First-principles data

K$_4$VS$_4$ in P4$_2$/nmc, no. 137 | r2SCAN+rVV10 | hole effective density of states (Nv) at 300 K 6.7e+20 cm⁻³ | ΔE to next VB (same spin) 0.00 eV | magnitude of the VBM offset between spin channels 1.54 eV
Ba$_3$FeGe$_5$O$_{14}$ in C2, no. 5 | r2SCAN+U | hole effective density of states (Nv) at 300 K 5e+20 cm⁻³ | ΔE to next VB (same spin) 2.30 eV | magnitude of the VBM offset between spin channels 1.29 eV